{"compound": "Ta3V7Si6", "space_group": "P-62m", "method": "DFT (r2SCAN)", "mass density [g/cm^3]": 7.97}
{"compound": "BaAgInTe3", "space_group": "P21/m", "method": "r2SCAN+rVV10 and r2SCAN", "average LO phonon energy [meV]": 16}
{"compound": "Co2Pt", "space_group": "Cmcm", "method": "DFT (r2SCAN)", "cell volume per atom [Å³ per atom]": 13}
{"compound": "Mn2Pd4InPb", "space_group": "R-3m", "method": "hybrid DFT (HSE06)", "mean density of states in a window of roughly ±0.2 eV centred on EF [states/eV per atom]": 0.277, "spin polarisation in the vicinity of the Fermi level [%]": -7.87, "maximum site-projected spin moment [μ_B]": 4.506}
{"compound": "L10 CoPt", "system": "-2.4% [110] uniaxial strain", "method": "DFT (r2SCAN)", "lowest zone-center optical phonon frequency (negative if imaginary) [1/cm]": 140.1}
{"compound": "Ti2Ga0.5Sn0.5C", "space_group": "P63/mmc", "system": "disordered solid solution", "method": "DFT (r2SCAN)", "formation energy per atom [eV per atom]": -0.8}
{"compound": "A15 triniobium tin", "space_group": "Pm-3n", "method": "DFT (r2SCAN)", "remark": "the magnetic order is undecided", "site magnetic moment (max.) [μ_B]": 0.10, "magnetisation μ0M [T]": 0.08, "abs(P(EF)) [%]": 19, "energy gain of the FM state over the most stable alternative spin configuration [meV per magnetic atom]": 2}
{"compound": "LiZrIrSi", "space_group": "F-43m", "method": "hybrid DFT (HSE06)", "theoretical smallest direct gap [eV]": 2.805, "hole conductivity effective mass (directional harmonic mean) [m₀]": 0.607, "VRH shear modulus G [GPa]": 86.76, "polycrystalline Young's modulus (Hill) [GPa]": 223.7, "single-crystal elastic constant C11 [GPa]": 259.8, "single-crystal elastic constant C12 [GPa]": 135.3}
{"compound": "La5RuSi2", "space_group": "Pbam", "method": "DFT (r2SCAN)", "formation energy per atom [eV per atom]": -0.6}
{"compound": "Ti3In5", "space_group": "P21/m", "method": "DFT (r2SCAN)", "cell volume per atom [Å³ per atom]": 20}
{"compound": "Ni2CrSe4", "space_group": "Imma", "method": "r2SCAN, with independent particles", "film extinction coefficient at 365 nm": 1.86, "real part of the film's complex refractive index at 365 nm": 2.20}
{"compound": "HfZrFeRu", "space_group": "F-43m", "method": "DFT (r2SCAN)", "D(EF) [per eV per atom]": 0.36}